Simulation summary

compound & space group & theory & cell volume V [Å³] & number of formula units Z \\
\hline
C$_{10}$H$_8$N$_8$Pt & C2/c, #15 & r2SCAN+rVV10 & 1139 & 4 \\